## CaIn₅N₂ (P3̄m1)
r2SCAN+rVV10 results
cell volume V (Z = 2): 318.4 Å³

## Ca₄RhAg₃ (R3̄m)
mBEEF results
unit-cell volume (hexagonal axes): 588.5 Å³
number of atoms in the cell: 24

## NdRu₂P₂ (I4/mmm)
r²SCAN results
volume of the conventional unit cell: 168.9 Å³
number of atoms in the cell: 10

## TiSiO₄ (Cmmm)
rigid-ion Morse (force field) results
unit cell volume (12 atoms): 112.4 Å³

## CsRbLi2SSe (Amm2)
r²SCAN results
conventional cell volume (12 atoms): 425.7 Å³

## In2GaAlO6 (R3)
GGA-PBEsol results
cell volume (hexagonal axes): 326.2 Å³
number of formula units Z: 3
volume per atom: 10.87 Å³

## Hf₃Fe₄Ge₂Si₂ (Immm)
r²SCAN results
volume of the unit cell (Z = 2): 324.9 Å³

## BaCdOS (I4̄m2)
r²SCAN results
volume of the unit cell (Z = 4): 352.3 Å³